Computed values

According to r²SCAN, tetragonal La2FeGa2Ge4 (space group I4/mmm, #139) has an electrons per atom (filled shells, La 5d) of 2.3, a band centre from the Fermi level (filled shells, La 5d) of -3.28 eV, an electrons per atom (filled shells, La 4f) of 0.2, a band centre from the Fermi level (filled shells, La 4f) of -1.56 eV, an electrons per atom (filled shells, Fe 3d) of 6.7 and a band centre from the Fermi level (filled shells, Fe 3d) of -2.90 eV.
At the r²SCAN+rVV10 with HSE06 band edges level, a chlorine-for-sulfur substitution in rhombohedral CsPrS2 (space group R-3m, #166) (optimal growth conditions for forming the defect) (remark: further charges may be stable) shows a formation energy with Fermi level at valence band top (charge +1) of -1.86 eV and a formation energy with Fermi level at valence band top (charge 0) of 1.10 eV.